Simulation summary

| Compound | Space group | Functional | Isochoric heat capacity (50 K) [J/(mol K)] | Isochoric heat capacity (100 K) [J/(mol K)] | Isochoric heat capacity (200 K) [J/(mol K)] | Isochoric heat capacity (298 K) [J/(mol K)] | Isochoric heat capacity (600 K) [J/(mol K)] | Isochoric heat capacity (1000 K) [J/(mol K)] |
|---|---|---|---|---|---|---|---|---|
| Mg2TaN3 | #36 | r2SCAN | 12.6 | 37.2 | 81.0 | 106.8 | 135.6 | 144.0 |